Calculated properties

formula & space group & system & theory & remark & result \\
\hline
UIr2Ge2 & I4/mmm & +3% biaxial strain in the (001) plane & GGA-PBEsol & not the ground state & strain normal to the (001) plane -2.335 % \\
orpiment (As2S3) & P2_1/c & Cl-for-S substitution (Cl_{S}), site 4e at 0.06 0.71 0.12, in the growth that favours it most & r²SCAN+rVV10 with HSE06 band edges & - & formation energy with Fermi level in mid gap 0.97 eV \\
Ga2MgSc2 & P4/mbm & - & r2SCAN meta-GGA & - & net moment 0.00 μB/atom \\
InBiO3 & Pna2_1 & - & DD-r²SCANH with spin-orbit coupling & - & calculated band gap 4.27 eV \\
Cu2CaSi & R-3m & - & r2SCAN meta-GGA & - & energy of formation -0.33 eV/atom \\
InZnLa2Se5 & Cmc2_1 & - & r²SCAN+rVV10 & - & quadrupole coupling size (In) 55.5 MHz; highest NQR line (In) 9.24 MHz \\
ordered KI0.5Br0.5 & R-3m & - & r²SCAN+rVV10 & - & hole mass (in the ab plane) 1.9 m_e; hole mass (along c) 22 m_e \\
Mg6GeO8 & Fm-3m & +0.8% biaxial strain in the (001) plane & MACE-MPA-0 (machine-learned potential) & - & energy relative to the unstrained cell 0.986 meV/atom; mean in-plane stress, positive in tension 1.900 GPa \\